DFT results

At the HSE06+SOC level, electrons as charge carriers in InKP2S7 [#5] shows a S (300 K, doping 1e+18 cm⁻³) of -623 μV K⁻¹, a S (300 K, doping 1e+19 cm⁻³) of -425 μV K⁻¹, a S (300 K, doping 1e+20 cm⁻³) of -233 μV K⁻¹ and a S (300 K, doping 1e+21 cm⁻³) of -67 μV K⁻¹.
According to DFT (r2SCAN), Ga3Zn2 [#12] has a ħω_p (intraband, unscreened) of 10.80 eV, a lowest principal unscreened plasma frequency of 9.83 eV, an energy of the lowest-lying plasmon of 13.30 eV, a plasmonic FOM (−Re ε/Im ε) at 633 nm of 1.7, an αs (opaque sample) of 10 % and a visible light transmittance of a 10 nm film of 9 %.
At the r2SCAN+U level, iron phosphate [#2] shows a Curie–Weiss temperature of -111 K. In the lab, FePO4 (trigonal, P3121) shows a Curie-Weiss temperature of -60 K.
According to DFT (r2SCAN), CuNb2Sb3 [#115] has a second-order elastic constant C33 of 237.7 GPa, a second-order elastic constant C44 of 82.36 GPa, a polycrystalline Poisson's ratio ν (Hill average) of 0.244, a polycrystalline P-wave velocity of 5.220 km/s, a polycrystalline shear wave velocity of 3.039 km/s and a θD^el of 370.9 K.
According to hybrid DFT (HSE06), GaRuV [#107] has an average DOS within approximately ±0.4 eV of the Fermi level of 0.363 states/eV per atom.
At the r2SCAN, against HSE06's band edges level, a H interstitial defect in sulvanite-type copper tantalum telluride shows an EC − ED of 1.24 eV, an acceptor CTL w.r.t. VBM of 0.98 eV, a trap depth of the deepest defect level, relative to the nearest band edge of 0.80 eV and an E_f(H_i⁺, EF = E_VBM) of 1.28 eV.
According to DFT (r2SCAN), ordered AlP0.6As0.4 [#44] (pressurized to 2 GPa) has a mean atomic volume of 20.9 Å³/atom.
According to DFT (r2SCAN), tetragonal BaTiO3 [P4mm] (-1.6% biaxial strain in the (110) plane) has an a-axis length of 3.957 Å, a c of 4.047 Å, a theoretical density of 6.113 g/cm³, an average nearest-neighbor distance of 2.082 Å and a shortest Ti–X distance (X in the first shell) of 1.840 Å. When unstrained BaTiO3 (tetragonal perovskite, P4mm) is measured, a = 3.99, c = 4.04 Å. When unstrained BaTiO3 (tetragonal, P4mm) is measured, the density is 6.02 g/cm³ (calculated from crystal structure).
According to DFT (r2SCAN), AgPd3Sn4Sr2 [#115] has a shortest Pd–Sn distance of 2.66 Å, a shortest Ag–Sn distance of 2.73 Å and a shortest Sr–Sn distance of 3.53 Å.
At the r2SCAN with HSE06 band edges level, O vacancy in Cs3IO5 [Cmcm] (site 8g at 0.19 0.75 0.25) (remark: further charges may be stable) shows a zero-phonon line for electron capture in charge state +1 of 2.44 eV, a structural relaxation energy after a defect of charge +1 captures an electron of 1.18 eV, an average vibrational quantum for electron capture by a centre of charge +1 of 50 meV, a lower bound on the Huang–Rhys factor S for electron capture in charge state +1 of 23.6, a classical activation energy for non-radiative electron capture by a centre of charge +1 of 0.33 eV and a PL peak position for radiative electron capture by the +1 charge state of 1.25 eV.
At the r2SCAN with HSE06 band edges level, Zn on the Cu site in As4Cu6S12Zn3 [#146] (9b site (0.04, 0.59, 0)) (remark: further charges may be stable) shows a (+1/-1) transition level above the valence band of 0.98 eV and a (+1/-1) transition level below the conduction band of 0.66 eV.
At the r2SCAN+rVV10 with HSE06 band edges level, TaO2(100) deposited on BaO2(001) (remark: this method failed a lab check: a barrier's change between two metals on one substrate) shows an electron Schottky barrier of 2.85 eV and a hole Schottky barrier of 1.00 eV.
At the r2SCAN+rVV10 level, In2IrLaTe [#123] shows a ρλ along the worst axis of 56.1 ×10⁻¹⁶ Ω m².
According to r2SCAN+rVV10, CrK3Sc3Te8 [#166] has a Sc 3d partial density of states at the Fermi level per eV per Sc atom of 0.070, a Cr 3d partial density of states at the Fermi level per eV per Cr atom of 0.086, a Te 5s partial density of states at the Fermi level per eV per Te atom of 0.001 and a Te 5p partial density of states at the Fermi level per eV per Te atom of 0.25.
At the DFT (r2SCAN) level, Ta2O5 [Cmcm] (at 300 K) shows a cubic-to-harmonic force ratio in percent at classical thermal displacements of 14, a percent 4-phonon contribution to τ⁻¹ of heat-carrying phonons of 15 and a percentage of κ_lat carried by phonon coherences of 4.
At the DFT (r2SCAN) level, Ho5In4Ni2 [#55] shows an occupation n_5p per In atom of 2.3 and a normalized first moment of the occupied In 5p projected density of states about EF of -2.28 eV.